Q: What does r2SCAN meta-GGA give for Sr3Al3Ge2 (Cmcm)?
A: The elastic constant C$_{44}$ is 33.5 GPa, the elastic constant C$_{55}$ is 41.6 GPa and the elastic constant C$_{66}$ is 30.5 GPa.

Task: estimate the r2SCAN meta-GGA result for ZnLa$_2$Ge (P2$_1$/m).
Answer: elastic constant C$_{11}$ 91.4 GPa, elastic constant C$_{12}$ 30.4 GPa, elastic constant C$_{13}$ 42.2 GPa, elastic constant C$_{22}$ 103 GPa, elastic constant C$_{23}$ 31.3 GPa and elastic constant C$_{33}$ 89.4 GPa

Q: What does r2SCAN meta-GGA give for vuagnatite (CaAlSiO$_5$H)?
A: The elastic constant C$_{11}$ is 279 GPa, the elastic constant C$_{12}$ is 58.9 GPa, the elastic constant C$_{13}$ is 89.2 GPa, the elastic constant C$_{22}$ is 247 GPa, the elastic constant C$_{23}$ is 84.6 GPa and the elastic constant C$_{33}$ is 345 GPa.

Task: estimate the r²SCAN+rVV10 result for C26H39Cl2N2O4Y (C2).
Answer: elastic constant C$_{11}$ 15.7 GPa, elastic constant C$_{12}$ 7.0 GPa, elastic constant C$_{13}$ 11.0 GPa, elastic constant C$_{22}$ 20.1 GPa, elastic constant C$_{23}$ 8.4 GPa and elastic constant C$_{33}$ 22.0 GPa

Task: estimate the r2SCAN meta-GGA result for Ga$_4$Cu$_3$PtLa$_2$ (P$\bar{4}$m2).
Answer: elastic constant C$_{11}$ 159 GPa, elastic constant C$_{12}$ 48.5 GPa, elastic constant C$_{13}$ 86.9 GPa, elastic constant C$_{33}$ 130 GPa, elastic constant C$_{44}$ 42.9 GPa and elastic constant C$_{66}$ 25.5 GPa

Task: estimate the r2SCAN meta-GGA result for LaNiIr (Imma).
Answer: elastic constant C$_{44}$ 49.3 GPa, elastic constant C$_{55}$ 53.0 GPa and elastic constant C$_{66}$ 35.5 GPa

Task: estimate the r2SCAN meta-GGA result for BeGeN$_2$ (Pna2$_1$).
Answer: elastic constant C$_{44}$ 138 GPa, elastic constant C$_{55}$ 133 GPa and elastic constant C$_{66}$ 161 GPa

Q: What does r2SCAN meta-GGA give for AlB2-type Ni$_2$Th (remark: elastically unstable)?
A: The elastic constant C$_{11}$ is 151 GPa, the elastic constant C$_{12}$ is 159 GPa, the elastic constant C$_{13}$ is 93.6 GPa, the elastic constant C$_{33}$ is 144 GPa and the elastic constant C$_{44}$ is 13.6 GPa.

Task: estimate the r2SCAN meta-GGA result for La3Pt4As2 (C2/m).
Answer: elastic constant C$_{11}$ 142 GPa, elastic constant C$_{12}$ 99.3 GPa, elastic constant C$_{13}$ 84.0 GPa, elastic constant C$_{22}$ 198 GPa, elastic constant C$_{23}$ 101 GPa and elastic constant C$_{33}$ 147 GPa

Task: estimate the r²SCAN+rVV10 result for C$_{12}$H$_{26}$N$_6$O$_8$ (P$\bar{1}$).
Answer: elastic constant C$_{24}$ -17.3 GPa, elastic constant C$_{25}$ 11.3 GPa, elastic constant C$_{26}$ 4.7 GPa, elastic constant C$_{34}$ -14.0 GPa, elastic constant C$_{35}$ 22.0 GPa and elastic constant C$_{36}$ -4.7 GPa

Q: What does r²SCAN+rVV10 give for Ga$_2$InSb$_3$ (Cc)?
A: The elastic constant C$_{11}$ is 97.5 GPa, the elastic constant C$_{12}$ is 32.9 GPa, the elastic constant C$_{13}$ is 26.3 GPa, the elastic constant C$_{22}$ is 98.0 GPa, the elastic constant C$_{23}$ is 26.5 GPa and the elastic constant C$_{33}$ is 103 GPa.

Q: What does r2SCAN meta-GGA give for RuTaAs (Pnma)?
A: The elastic constant C$_{44}$ is 90.3 GPa, the elastic constant C$_{55}$ is 112 GPa and the elastic constant C$_{66}$ is 92.9 GPa.

Q: What does r²SCAN+rVV10 give for TaTi$_2$Se$_6$ (C2/m)?
A: The elastic constant C$_{11}$ is 44.4 GPa, the elastic constant C$_{12}$ is 18.3 GPa, the elastic constant C$_{13}$ is 40.2 GPa, the elastic constant C$_{22}$ is 127 GPa, the elastic constant C$_{23}$ is 20.2 GPa and the elastic constant C$_{33}$ is 64.6 GPa.

Task: estimate the r2SCAN meta-GGA result for Zn$_3$As$_2$O$_6$ (P2$_1$/c).
Answer: elastic constant C$_{46}$ 2.8 GPa

Q: What does r2SCAN meta-GGA give for BaBe(PO4)F (Cc)?
A: The elastic constant C$_{44}$ is 48.4 GPa, the elastic constant C$_{55}$ is 34.8 GPa, the elastic constant C$_{66}$ is 37.9 GPa, the elastic constant C$_{15}$ is -0.9 GPa, the elastic constant C$_{25}$ is -0.7 GPa and the elastic constant C$_{35}$ is 1.6 GPa.

Task: estimate the r2SCAN meta-GGA result for LiH$_3$As$_2$O$_7$ (C2/m).
Answer: elastic constant C$_{11}$ 83.9 GPa, elastic constant C$_{12}$ 22.9 GPa, elastic constant C$_{13}$ 22.3 GPa, elastic constant C$_{22}$ 58.4 GPa, elastic constant C$_{23}$ 35.8 GPa and elastic constant C$_{33}$ 83.8 GPa

Task: estimate the r2SCAN meta-GGA result for Sn$_3$AuAs$_2$ (Immm).
Answer: elastic constant C$_{44}$ 12.1 GPa, elastic constant C$_{55}$ 53.6 GPa and elastic constant C$_{66}$ 19.6 GPa

Q: What does r²SCAN+rVV10 give for Ba2ZnHfSe5 (Cmc21)?
A: The elastic constant C$_{44}$ is 18.2 GPa, the elastic constant C$_{55}$ is 35.2 GPa and the elastic constant C$_{66}$ is 30.6 GPa.

Task: estimate the r2SCAN meta-GGA result for Ga$_2$Sr$_3$Si$_2$ (Immm).
Answer: elastic constant C$_{44}$ 30.4 GPa, elastic constant C$_{55}$ 32.7 GPa and elastic constant C$_{66}$ 39.8 GPa

Task: estimate the r²SCAN+rVV10 result for RbSb (P2$_1$/c).
Answer: elastic constant C$_{11}$ 25.8 GPa, elastic constant C$_{12}$ 9.4 GPa, elastic constant C$_{13}$ 9.9 GPa, elastic constant C$_{22}$ 32.2 GPa, elastic constant C$_{23}$ 10.8 GPa and elastic constant C$_{33}$ 29.9 GPa

Task: estimate the r2SCAN meta-GGA result for ZnNi$_3$Y$_4$ (Pmm2).
Answer: elastic constant C$_{44}$ 31.7 GPa, elastic constant C$_{55}$ 22.5 GPa and elastic constant C$_{66}$ 32.4 GPa

Task: estimate the r2SCAN meta-GGA result for BiIn$_6$Mg (C2/m).
Answer: elastic constant C$_{46}$ 0.4 GPa

Task: estimate the r²SCAN+rVV10 result for C$_{20}$H$_{30}$N$_2$O$_6$P$_2$ (P$\bar{1}$).
Answer: elastic constant C$_{44}$ 9.1 GPa, elastic constant C$_{55}$ 11.1 GPa, elastic constant C$_{66}$ 4.0 GPa, elastic constant C$_{14}$ 3.1 GPa, elastic constant C$_{15}$ -1.1 GPa and elastic constant C$_{16}$ -1.7 GPa

Task: estimate the r2SCAN meta-GGA result for BaIrP$_2$O$_8$ (C2/m).
Answer: elastic constant C$_{46}$ -10.4 GPa

Task: estimate the r²SCAN+rVV10 result for C$_{14}$H$_{12}$N$_4$PbS$_2$ (Pc).
Answer: elastic constant C$_{46}$ 1.2 GPa

Task: estimate the r²SCAN+rVV10 result for CdTmCsTe$_3$ (Cmcm).
Answer: elastic constant C$_{11}$ 53.5 GPa, elastic constant C$_{12}$ 13.5 GPa, elastic constant C$_{13}$ 10.8 GPa, elastic constant C$_{22}$ 28.1 GPa, elastic constant C$_{23}$ 9.8 GPa and elastic constant C$_{33}$ 67.2 GPa

Task: estimate the r2SCAN meta-GGA result for Mo$_2$AsP (Imm2).
Answer: elastic constant C$_{44}$ 72.8 GPa, elastic constant C$_{55}$ 120 GPa and elastic constant C$_{66}$ 169 GPa

Q: What does r2SCAN meta-GGA give for CaBi2ScO6 (R3)?
A: The elastic constant C$_{11}$ is 190 GPa, the elastic constant C$_{12}$ is 116 GPa, the elastic constant C$_{13}$ is 76.7 GPa, the elastic constant C$_{33}$ is 132 GPa, the elastic constant C$_{44}$ is 47.1 GPa and the elastic constant C$_{14}$ is -2.8 GPa.

Task: estimate the r²SCAN+rVV10 result for C20H20I3N4O2Re (P-1).
Answer: elastic constant C$_{24}$ 3.1 GPa, elastic constant C$_{25}$ -0.6 GPa, elastic constant C$_{26}$ -1.6 GPa, elastic constant C$_{34}$ -5.9 GPa, elastic constant C$_{35}$ 1.9 GPa and elastic constant C$_{36}$ 0.1 GPa

Task: estimate the r²SCAN+rVV10 result for LiH$_4$IO$_6$·H$_2$O (P$\bar{1}$).
Answer: elastic constant C$_{44}$ 27.2 GPa, elastic constant C$_{55}$ 18.7 GPa, elastic constant C$_{66}$ 20.3 GPa, elastic constant C$_{14}$ 5.9 GPa, elastic constant C$_{15}$ -5.2 GPa and elastic constant C$_{16}$ -9.0 GPa

Task: estimate the r2SCAN meta-GGA result for Ga$_2$La$_3$Si$_4$ (C2/m).
Answer: elastic constant C$_{44}$ 37.4 GPa, elastic constant C$_{55}$ 30.8 GPa, elastic constant C$_{66}$ 66.5 GPa, elastic constant C$_{15}$ -16.8 GPa, elastic constant C$_{25}$ -4.9 GPa and elastic constant C$_{35}$ -12.8 GPa

Task: estimate the r2SCAN meta-GGA result for layered perovskite Nb$_2$Sr$_2$O$_7$ (Cmc2$_1$).
Answer: elastic constant C$_{11}$ 302 GPa, elastic constant C$_{12}$ 58.8 GPa, elastic constant C$_{13}$ 121 GPa, elastic constant C$_{22}$ 130 GPa, elastic constant C$_{23}$ 49.4 GPa and elastic constant C$_{33}$ 189 GPa